r²SCAN gives Mg (Im-3m) a vibrational Helmholtz free energy at 50 K of 32 meV/atom, a vibrational Helmholtz free energy at 100 K of 29 meV/atom, a vibrational Helmholtz free energy at 200 K of 11 meV/atom, a vibrational Helmholtz free energy at 298 K of -18 meV/atom, a vibrational Helmholtz free energy at 600 K of -148 meV/atom and a vibrational Helmholtz free energy at 1000 K of -380 meV/atom. HSE06 gives Be substituting for Al or Ga at the AlN/GaN(0001) interface (sheet concentration of 2.85×10¹⁴ atoms/cm²) a segregation energy E$_{seg}$ from the GaN interior of -0.04 eV, a segregation energy E$_{seg}$ from the AlN interior of -0.03 eV and an impurity energy difference (AlN bulk minus GaN bulk) of -0.01 eV. r²SCAN predicts that Pt2Mo-type VNi$_2$ has a superconducting T$_c$ for a Coulomb pseudopotential of 0.10 of 0.72 K and a superconducting T$_c$ for a Coulomb pseudopotential of 0.16 of 0.00 K. r²SCAN predicts that FeNi$_4$Pt$_4$ (I4/mmm) has a bulk modulus B$_0$ of 234 GPa. r²SCAN gives the erbium iron boride ErFe₂B₂ (I4/mmm) a real part ε$_1$ of the complex permittivity for 633 nm light of 4.0 and an absorptive part ε$_2$ of the complex permittivity for 633 nm light of 21. r²SCAN predicts that Ba$_2$Ir$_3$PdSn$_4$ (P-4m2) has a color coordinate L* of 77, an a* (CIELAB colour) of -1, a b* value of 10 and a C* (CIELAB color) of 10. r²SCAN gives Ti$_4$FeCo$_5$ (P4/mmm) a bulk modulus B$_0$ of 167 GPa. HSE06 gives Cu$_2$MgBr$_4$ (I-42m) a ΔE$_f$ of -0.97 eV atom⁻¹. HSE06 gives a Cu interstitial in Al$_{20}$La$_{20}$O$_{60}$ glass (avg. over sites) (remark: this method failed its lab check; a learned potential made the glass) a charge-state transition level (2+/3+) under the CBM of 4.75 eV, a charge-state transition level (+/2+) referenced to the VBM of 1.67 eV, a charge-state transition level (+/2+) under the CBM of 3.59 eV, a charge-state transition level (0/+) referenced to the VBM of 4.29 eV and a charge-state transition level (0/+) under the CBM of 0.98 eV. r²SCAN+rVV10 gives Ba6NiPt2 (C2/m) a color coordinate L* of 71, an a* (CIELAB colour) of -7, a b* value of 9 and a C* (CIELAB color) of 11. r²SCAN gives Sr$_2$RhPt (Amm2) an imaginary part of the interband dielectric function at 3 eV of 11 and an imaginary part of the interband dielectric function at 5 eV of 5.3. r²SCAN gives Mn8Co (I4/mmm) a cell volume per atom of 14.1 Å³/atom. r²SCAN predicts that Zr$_3$O$_4$ (I-4m2) has a ΔE$_f$ of -2.99 eV atom⁻¹. r²SCAN gives KRhHfS$_3$ (P2$_1$/m) a Fermi-level DOS projected onto Rh 4d orbitals (per eV per Rh atom) of 0.96, a Fermi-level DOS projected onto Hf 5d orbitals (per eV per Hf atom) of 0.14 and a Fermi-level DOS projected onto S 3p orbitals (per eV per S atom) of 0.17. HSE06 predicts that Te dopant on the interfacial P site of the TiN(001)/InP(001) contact (sheet concentration of 1.43×10¹⁴ atoms/cm²) (remark: the reference site may not be converged; a lone dopant may differ; an idealized interface; the same calculation in r2SCAN failed its lab check on Si and Ge) has a segregation energy E$_{seg}$ from the InP interior of -1.37 eV. r²SCAN+rVV10 gives a configurationally random alloy of La$_{0.25}$Y$_{0.75}$AgSb$_2$ (P4/nmm) a mean La–Ag NN distance of 3.56 angstrom, a mean La–Sb NN distance of 3.29 angstrom, a mean Y–Ag NN distance of 3.56 angstrom and a mean Y–Sb NN distance of 3.23 angstrom.